Within PBEsol+DMFT, Nb2AuC [R-3m] is found to have an electronic heat capacity coefficient γ of 5.360 mJ/(mol K²).
RuIrNi4Al2C [P4/mmm] (uniaxial strain ∥ [110]: +2.4%) was studied in PBEsol+DMFT, where its electronic heat capacity coefficient γ equals 13.644 mJ/(mol K²).